Computed values

At the AM05+SOC level, ScZrInGa in P4mm shows a density of states within about 0.2 eV of the Fermi level of 1.000 states/eV per atom.
At the DFT (r2SCAN) level, A15 Nb₃Au ((111) in-plane biaxial strain of -3%) shows a density of states within about 0.2 eV of the Fermi level of 1.232 states/eV per atom, an energy relative to the unstrained cell of 20.28 meV/atom and a mean in-plane stress, positive in tension of -6.811 GPa.